Simulation summary

Compound	Symmetry	Method	Result
Mg1 Na2 Te4 Zr1	#10	r2SCAN+rVV10 shifted to the HSE06 gap	refractive index at long wavelengths 3.14; electronic permittivity 9.89; refractive index at 589 nm 3.90; birefringence at long wavelengths 0.722; birefringence at 589 nm 1.303; onset of direct absorption at 1 per μm 0.70 eV
Ruddlesden–Popper Sr3Sn2O7	#36	DFT-HSE06	calculated band gap 4.12 eV